[DFT (r2SCAN)] Ba3PbO4 (C2/m): number of 5p electrons per barium atom in filled states = 5.9, occupied Ba 5p band centre relative to the VBM = -11.73 eV, number of 6s electrons per lead atom in filled states = 1.7, occupied Pb 6s band centre relative to the VBM = -6.58 eV, number of 6p electrons per lead atom in filled states = 1.3, occupied Pb 6p band centre relative to the VBM = -2.57 eV